DFT results

With r2SCAN+rVV10 with HSE06 band edges, we obtain for ZrSi₂ (010) deposited on ScTaO₄ (110) (remark: this method failed a lab check: a barrier's change between two metals on one substrate) an n-type Schottky barrier of 1.17 eV and a p-type Schottky barrier of 4.62 eV.
Calculations on 6H SiC(10-10) on Fm-3m PbSe(100) with r2SCAN+rVV10 with HSE06 band edges yield a VBM of the film relative to the substrate of -1.35 eV.
With r2SCAN meta-GGA, we obtain for Hf1 O6 Sr1 W1 [P3̄1c, #163] (T = 600 K) an a-axis κph within one 100 nm crystallite of 2.0 W/mK, an intragrain lattice thermal conductivity along b for a grain size of 100 nm of 2.0 W/mK and a lattice thermal conductivity along the c axis within a single 100 nm grain of 1.2 W/mK.
With r2SCAN+U+rVV10, we obtain for Cl5 In1 Mn1 Pb1 [C2/c, #15] a computed Eg (direct) of 3.57 eV and a computed band gap with SOC of 3.09 eV.
With r2SCAN meta-GGA, we obtain for Al2 Ba3 Ge2 [Immm, #71] a volume per atom of 32.1 A^3/atom.
With r2SCAN meta-GGA, we obtain for Ga1 Nb4 Ni1 [P4/mcc, #124] a ρλ product along the least favorable axis of 23.8 ×10⁻¹⁶ Ω m².
With r2SCAN meta-GGA, we obtain for Cu1 Pb1 Pr1 [P6₃/mmc, #194] an unscreened Drude plasma frequency ħω_p of 2.64 eV, a lowest of the three principal unscreened plasma energies of 1.84 eV, a solar-weighted absorptance of an optically thick sample of 48 %, a visible light transmittance of a 10 nm film of 34 % and an average interband ε₂ between 800 and 2500 nm of 28.
With r2SCAN meta-GGA, we obtain for Sr5In2Ge [I4/mcm] an EFG Vzz (In) of -6.95 ×10²¹ V/m², an electric field gradient asymmetry η at the indium nucleus of 0.52, an In quadrupolar coupling magnitude of 130 MHz, a maximum indium nuclear quadrupole resonance (NQR) frequency of 21.1 MHz, an EFG Vzz (Ge) of 1.42 ×10²¹ V/m² and an electric field gradient asymmetry η at the germanium nucleus of 0.00.
With r2SCAN+rVV10 shifted to the HSE06 gap, we obtain for C₁₈H₁₀O₄ [P1̄, #2] a long-wavelength refractive index of 2.18, an ε∞ of 4.75, an optical anisotropy Δn in the long-wavelength limit of 1.254, a Δn(589 nm) of 3.964, a photon energy hν at the 1 per micron onset of direct absorption of 2.14 eV and a computed E_onset − Eg of 0.17 eV.
Calculations on Mn2TiSe3 [Pm] with r2SCAN+rVV10 yield an elastic stiffness constant C46 of 10.7 GPa.
Calculations on Ca1 O3 Sn1 [P4/mbm, #127] with DFT (PBEsol) yield an E_onset (α = 10 μm⁻¹) of 3.753 eV, a reflectivity at 589 nm of 14.29 %, a refractive index at 589 nm of 2.216, an extinction coefficient k at 589 nm of 0.000, a refractive index at 193 nm of 2.448 and an extinction coefficient k at 193 nm of 1.167.
With r2SCAN meta-GGA, we obtain for Cr1 Sb1 Se1 [P2₁/c, #14] a Bader partial charge averaged over Cr sites of 0.99 e, a Bader partial charge averaged over Sb sites of -0.15 e and a Bader partial charge averaged over Se sites of -0.84 e.